Simulation summary

Compound; Symmetry; Theory; Result
Zr2CoCu; Amm2; r²SCAN + spin-orbit coupling; Co orbital moment for magnetization along the c axis 0.046 μ_B
ScFe3C; Pm-3m; r²SCAN + spin-orbit coupling; "m_orb(Fe) for M ∥ [111] 0.044 μ_B; m_orb(Fe) for M ∥ [1 −1 0] 0.043 μ_B"
rhombohedral GeVB2O6; R-3; r²SCAN + spin-orbit coupling; V orbital magnetic moment (spin quantization axis along b) -0.027 μ_B
orthorhombic Zn8Au2Mn; Immm; r²SCAN + spin-orbit coupling; "m_orb(Au) for M ∥ a 0.000 μ_B; Au orbital magnetic moment (spin quantization axis along b) -0.005 μ_B"